{"formula": "Na3PO3S", "sg": "R3c", "xc": "r²SCAN shifted to the HSE06 gap", "no(589 nm)": 1.66, "RI at 589 nm (along c)": 1.76}
{"formula": "Eu2BiInO7", "sg": "Imma", "xc": "r²SCAN shifted to the HSE06 gap", "refractive index at 589 nm for light polarized along a": 2.32, "b-axis refractive index at 589 nm": 2.24, "RI at 589 nm (along c)": 2.29}
{"formula": "GaSb", "sg": "P42/mnm", "xc": "r²SCAN+rVV10 shifted to the HSE06 gap", "no(589 nm)": 4.30, "RI at 589 nm (along c)": 4.03, "experiment": "GaSb (F-43m): refractive index = 3.84 (at 10000 nm); GaSb (zincblende, F-43m): refractive index = 4 (at 1700 nm, near band-gap wavelength)"}
{"formula": "ZnTcF6", "sg": "R-3", "xc": "r²SCAN shifted to the HSE06 gap", "no(589 nm)": 1.63, "RI at 589 nm (along c)": 1.64}
{"formula": "Pa2O4S", "sg": "R-3m", "xc": "r²SCAN shifted to the HSE06 gap with spin–orbit coupling", "no(589 nm)": 3.25, "RI at 589 nm (along c)": 3.20}
{"formula": "NaScAs2O7", "sg": "C2", "xc": "r²SCAN shifted to the HSE06 gap", "index of refraction at 589 nm along a principal axis tilted 23° from a": 1.74, "refractive index n for 589 nm light polarised at 35° to the c axis": 1.76, "b-axis refractive index at 589 nm": 1.77}
{"formula": "Rb2KNpO4", "sg": "C2/m", "xc": "r²SCAN shifted to the HSE06 gap", "index of refraction at 589 nm along a principal axis tilted 28° from a": 1.73, "refractive index n for 589 nm light polarised at 41° to the c axis": 1.88, "b-axis refractive index at 589 nm": 1.96}
{"formula": "CsKTeO3", "sg": "P-3m1", "xc": "r²SCAN shifted to the HSE06 gap", "no(589 nm)": 1.81, "RI at 589 nm (along c)": 1.71}
{"formula": "Sr3UO2(TeO3)4", "sg": "C2/c", "xc": "r²SCAN shifted to the HSE06 gap", "index of refraction at 589 nm along a principal axis tilted 46° from a": 1.85, "refractive index n for 589 nm light polarised at 43° to the c axis": 1.91, "b-axis refractive index at 589 nm": 1.92}
{"formula": "CuHgPaTe3", "sg": "P21/m", "xc": "r²SCAN shifted to the HSE06 gap with spin–orbit coupling", "refractive index n for 589 nm light polarised at 24° to the c axis": 3.36, "index of refraction at 589 nm along a principal axis tilted 45° from a": 3.76, "b-axis refractive index at 589 nm": 3.73}
{"formula": "Na3PaNb2N6", "sg": "C2/m", "xc": "r²SCAN shifted to the HSE06 gap", "refractive index n for 589 nm light polarised at 33° to the c axis": 2.47, "b-axis refractive index at 589 nm": 3.39, "index of refraction at 589 nm along a principal axis tilted 50° from a": 3.45}
{"formula": "K3Ac2NpS6", "sg": "C2/m", "xc": "r²SCAN+rVV10 shifted to the HSE06 gap", "refractive index at 589 nm normal to the ab plane": 2.10, "index of refraction at 589 nm along a principal axis tilted 21° from a": 2.37, "index of refraction at 589 nm along a principal axis tilted 21° from b": 2.37}